Calculated properties

cubic GaN; PBEsol0; calculated band gap: 3.47 eV; vs expt.: band gap = 3.3 eV (cubic)
Ta2Ba3S8 [No. 10]; HSE06; calculated band gap: 1.36 eV